CaAg4Sb2 (R-3m) by r2SCAN -> quadrupole coupling size (Sb) 46.6 MHz, highest NQR line (Sb) 14.0 MHz
Hf2CN4 (P-3m1) by SevenNet-0 (machine-learned potential) -> lowest optical phonon at the zone centre (negative if imaginary) 91.83 cm⁻¹
Sc5HfN6 (C2/m), -0.5% axial strain in the [100] direction by PET-OMAD-S (machine-learned potential) -> volume 11.1 Å³/atom
Li3Co3FeO8 (C2/m) by r2SCAN+U -> net moment 0.00 μB/atom